Simulation summary

With r2SCAN meta-GGA, we obtain for CaMnOSe in #29 a formation energy of -2.11 eV atom⁻¹.